DFT results

- Ta2RuCo (space group P4/mmm): optB86b-vdW (remark: not the ground state) conventional cell volume 59.69 Å³, number of formula units Z 1